Computed values

Calculations on monoclinic KLiPuBr₅ (C2/c, #15) with DFT-HSE06 yield a calculated band gap of 3.32 eV.
With DFT-HSE06, we obtain for orthorhombic Ag₃Sn (+2% biaxial strain parallel to (001)) a calculated band gap of 0.00 eV. When unstrained Ag3Sn (Pmmn) is measured, the band gap is 0 eV (a metal, no gap).
Calculations on monoclinic Mn₃Cr(PO₄)₄ (Pm, #6) with DFT-HSE06 yield a calculated band gap of 2.80 eV.
Calculations on monoclinic Li₃Zn₂In₃Se₄S₄ (P2₁/m, #11) with DFT-HSE06 yield a calculated band gap of 2.36 eV.
Calculations on triclinic K₂CeCuF₈ (P-1, #2) with DFT-HSE06 yield a calculated band gap of 3.20 eV.
With DSH, we obtain for tetragonal PbSiS₄ (I-4, #82) a calculated band gap of 2.28 eV.
With HSE06 with spin-orbit coupling, we obtain for triclinic InSe₃ (P1, #1) a calculated band gap of 1.38 eV.
Calculations on orthorhombic TcMn₃Po₄ (Pban, #50) with DFT-HSE06 yield a calculated band gap of 1.09 eV.